DFT results

crystal	space group	system	theory	remark	result
CrCdRbBr6	P312	-	r2SCAN+U+rVV10	-	E_hull 52 meV atom⁻¹; volumetric mass density 3.99 g/cm3
CuRb2Cl4	Cmce	-	r2SCANh	-	effective isotropic shear modulus μ 8.82 GPa; E_iso 22.8 GPa; isotropic Poisson's ratio 0.295; elastic stiffness constant C11 43.4 GPa; elastic stiffness constant C12 11.6 GPa; elastic stiffness constant C13 11.6 GPa
Al3SrSi	I4mm	-	r²SCAN	-	ρ × λ (worst axis) 36.3 ×10⁻¹⁶ Ω m²
Ag4Hf4ScY3	Cm	-	PBEsol	-	cell volume per atom 21.8 Å^3/atom
Sn2Pd9Ba3	Immm	-	r²SCAN	-	ΔH_f -0.55 eV per atom
VMn4Co10Si5	R-3m	-	r2SCAN + spin-orbit coupling	-	vanadium orbital moment m_orb for S ∥ c 0.008 μ_B; μ_orb of V (spins ∥ a) 0.007 μ_B
Ca3SrSi2	Pmc21	electrons	r2SCAN + spin-orbit coupling	The undoped crystal's own electrons and holes change the coefficient by 10 μV/K or more up to 10¹⁹ per cm³ at 900 K, and the second set's often at heavier doping and lower temperature too. Those values hang on the gap, and on giving electrons and holes the same relaxation time. r2SCAN usually makes a gap too narrow. HSE06 gives these bands a gap of 0.81 eV	peak thermoelectric power factor per relaxation time at 300 K 6.3 ×10¹⁰ W/(m K² s); peak thermoelectric power factor per relaxation time at 600 K 21 ×10¹⁰ W/(m K² s); peak thermoelectric power factor per relaxation time at 900 K 36 ×10¹⁰ W/(m K² s)
InZnNb4Hf4	Cmmm	-	PET-OMat-S (machine-learned potential)	-	cell volume per atom 19.8 Å^3/atom